{"formula": "GeSi₂N₄", "sg": "Imma, #74", "xc": "GFN1-xTB (tight binding)", "unit-cell volume [Å³]": 263.8, "number of atoms in the cell": 28}
{"formula": "Th₂KRb₃Te₆", "sg": "C2/m, #12", "xc": "r2SCAN+rVV10", "unit cell volume [Å³]": 980.4, "number of formula units Z": 2}